Calculated properties

r²SCAN gives the B–Co exchange defect in Co₅B₁₆ (No. 51) (charge: 0) an energy to exchange two nearby atoms of 3.02 eV.

r²SCAN gives the Na–Nd exchange defect in NaNd(SO₄)₂ (No. 2) (charge: 0) an energy to exchange two nearby atoms of 1.26 eV.

r²SCAN predicts that the Ca–Ti exchange defect in Ruddlesden-Popper Ca₄Ti₃O₁₀ (charge: 0) has an energy to exchange two nearby atoms of 2.29 eV.